Computed values

At the DFT (r2SCAN) level, InAgRbF6 (C2, monoclinic) shows a DOS effective mass md* of the conduction band of 9.5 m0, a Nc at 300 K of 7.3e+20 cm⁻³, an energy of the next same-spin conduction band above the lowest conduction band of 3.20 eV, an energy offset to the CBM of the other spin channel of 3.12 eV, an effective mass of a hole (m*h) of 15 m0 and a valence-band density-of-states effective mass of 9.7 m0.
At the r2SCAN+rVV10 level, HgRb2O (Cm, monoclinic) shows a DOS effective mass md* of the conduction band of 2.2 m0, a Nc at 300 K of 8e+19 cm⁻³, a spacing of the two lowest CBs of 2.26 eV, an effective mass of a hole (m*h) of 1.9 m0, a valence-band density-of-states effective mass of 4.5 m0 and a NV (300 K) of 2.4e+20 cm⁻³.
At the r2SCAN+U level, Mo5Fe3Mg2Sr10O30 (P-1, triclinic) shows a DOS effective mass md* of the conduction band of 5.3 m0, a Nc at 300 K of 3e+20 cm⁻³, an energy of the next same-spin conduction band above the lowest conduction band of 0.14 eV, an effective mass of a hole (m*h) of 38 m0, a valence-band density-of-states effective mass of 10 m0 and a NV (300 K) of 7.9e+20 cm⁻³.
According to r2SCAN+U, Cs2Ce3Br8 (P-1) has a DOS effective mass md* of the conduction band of 4.4 m0, a Nc at 300 K of 2.3e+20 cm⁻³, an energy of the next same-spin conduction band above the lowest conduction band of 0.08 eV, an energy offset to the CBM of the other spin channel of 0.32 eV, an effective mass of a hole (m*h) of 4.1 m0 and a valence-band density-of-states effective mass of 4.2 m0.